First-principles data

Task: estimate the DFT (r2SCAN) result for Pt2Cu5Al [Pbam].
Answer: unscreened free-carrier plasma energy ħω_p 5.58 eV, minimum unscreened ħω_p over polarizations 5.30 eV, lowest-energy plasmon 14.91 eV, LSPR quality factor −ε′/ε″ (λ = 633 nm) 0.69, solar absorptance αs (opaque) 30 % and visible light transmittance of a 10 nm film 28 %

Task: estimate the SCAN result for HfTa3C2N2 [P3m1].
Answer: N(E) within ~0.2 eV of EF 0.369 states/eV per atom

Task: estimate the r2SCAN+rVV10 result for BaHfCl6 [C2/c].
Answer: NN Hf–Cl separation 2.43 angstrom and NN Ba–Cl separation 3.14 angstrom

Task: estimate the r2SCAN+rVV10 result for Sr2PtAs3 [Fmmm].
Answer: average interband dielectric loss factor ε″ over the 800–2500 nm band 13

Task: estimate the PBEsol+D3 result for a Cl-on-F substitution in scheelite-type LiBiF4 (1 of 16 replaced) (remark: doubtful: it includes the strain energy of another functional's geometry).
Answer: ΔE_sub 2.27 eV

Q: What does DFT (r2SCAN) give for indium niobate (InNbO4) [C2/m]?
A: The average second-order on-site IFC of In atoms is 282 N/m, the average second-order on-site IFC of Nb atoms is 552 N/m and the average second-order on-site IFC of O atoms is 226 N/m.

Task: estimate the MS0 result for Hf2V3Pt [R-3m].
Answer: N(E) within ~0.2 eV of EF 0.785 states/eV per atom

Task: estimate the TASK result for AgGaGeO4 [I-4].
Answer: average electron effective mass 0.38 m_0

Task: estimate the r2SCAN+rVV10 with HSE06 band edges result for Cu2O(110) with a NaBr(100) overlayer, lattice match 2.
Answer: valence band step from Cu2O to NaBr -2.46 eV and conduction band step from Cu2O to NaBr 0.922 eV

Q: What does DFT (r2SCAN) give for EuHfS3 [Pnma]?
A: The vibrational Helmholtz free energy at 50 K is 32 meV atom⁻¹, the vibrational Helmholtz free energy at 100 K is 28 meV atom⁻¹, the vibrational Helmholtz free energy at 200 K is 8 meV atom⁻¹, the vibrational Helmholtz free energy at 298 K is -22 meV atom⁻¹, the vibrational Helmholtz free energy at 600 K is -158 meV atom⁻¹ and the vibrational Helmholtz free energy at 1000 K is -397 meV atom⁻¹.

Task: estimate the r2SCAN+rVV10 with HSE06 band edges result for Zr3N4(100) with a NaF(100) overlayer.
Answer: valence band step from Zr3N4 to NaF -4.86 eV and conduction band step from Zr3N4 to NaF 2.02 eV

Task: estimate the hybrid DFT (HSE06) result for P vacancy in CdInPS [R3m] (remark: further charges may be stable).
Answer: (+3/+1) transition level above the valence band 0.38 eV, (+3/+1) transition level below the conduction band 1.20 eV, (+1/0) donor level above the valence band 1.21 eV, (+1/0) donor level below the conduction band 0.37 eV, (0/-1) acceptor level above the valence band 1.33 eV and (0/-1) acceptor level below the conduction band 0.25 eV